Calculated properties

| Compound | Symmetry | Case | Method | Remark | Result | observed |
|---|---|---|---|---|---|---|
| CdSc2S4 | Fd-3m, No. 227 | using the r²SCAN-relaxed structure | CAM-B3LYP | - | computed bandgap energy 4.7 eV | optical gap = 2.3 eV (spinel, optical absorption) |
| NaBiO2 | P2/c, No. 13 | - | r2SCAN | - | occupation n_6s per Bi atom 1.6; occupied Bi 6s band centre relative to the VBM -8.33 eV; occupation n_6p per Bi atom 1.5; occupied Bi 6p band centre relative to the VBM -3.26 eV; occupation n_2p per O atom 5.1; occupied O 2p band centre relative to the VBM -2.14 eV | - |
| h-BN | P63/mmc | C on N's site next to a vacancy of B | r2SCAN | C_N–v_B(-3) may not be converged; C_N–v_B can rearrange into a lower defect | (2-/3-) CTL above the VBM 4.52 eV | - |
| CuSc2B4O10 | P21/c | - | r2SCAN+U | - | nearest-neighbour bond length d(B–O) 1.43 Å; nearest-neighbour bond length d(Cu–O) 1.92 Å; nearest-neighbour bond length d(Sc–O) 2.04 Å | - |
| Pd12CuB4 | Im-3 | - | r2SCAN | - | occupation n_4d per Pd atom 9.2; band center ε_4d − EF of occupied Pd states -2.99 eV; occupation n_3d per Cu atom 9.8; band center ε_3d − EF of occupied Cu states -1.87 eV; occupation n_2p per B atom 2.3; band center ε_2p − EF of occupied B states -4.75 eV | - |
| MoF4 | I4/mmm, No. 139 | - | r2SCAN+U+rVV10 | - | net spin moment 0.0 Bohr magnetons per atom | - |
| johachidolite CaAlB3O7 | - | - | r2SCAN | - | conduction-band density-of-states effective mass 0.96 m_e; NC (300 K) 2.4e+19 per cm³; energy difference between the first and second conduction bands 0.39 eV; valence-band hole effective mass 2.6 m_e; valence-band density-of-states effective mass 8.2 m_e; Nv at 300 K 5.9e+20 per cm³ | - |
| BaSc2Te4 | Pnma, No. 62 | N_Te defect, Wyckoff position 4c at (0.09, 0.25, 0.57), growth conditions giving the defect its lowest formation energy | r2SCAN+rVV10 with HSE06 band edges | - | formation energy E_f of the defect with charge 0 for a Fermi level at the top of the valence band 2.13 eV; formation energy E_f of the defect with charge -1 for a Fermi level at the top of the valence band 2.15 eV | - |